{"formula": "IrNbBa2O6", "sg": "Fm-3m, No. 225", "xc": "HSE06", "unit cell volume [Å³]": 529.3, "number of atoms in the cell": 40}